Computed values

At the r2SCAN+rVV10 level, Sr4LaSe5 (space group I4/mmm) shows a luminous transmittance T_lum for a 10 nm thin film of 92 %, a spectral width of the hyperbolic regime of 0.38 eV and a ⟨ε2^inter⟩ (800–2500 nm) of 3.2.